Computed values

compound  space group  method  plasma frequency along a [eV]  plasma frequency along b [eV]  plasma frequency along c [eV]  highest plasma frequency of any direction [eV]
WC-type HfS  P-6m2  r2SCAN+rVV10  0.91  0.91  1.19  1.19
Bi₃Te₂S₂  No. 12  r2SCAN+rVV10  2.64  3.45  2.36  3.45
TlIn4  I4/m  r2SCAN+rVV10  9.04  9.04  9.15  9.15
Mo3S4  R-3  r2SCAN+rVV10  1.70  1.70  1.60  1.70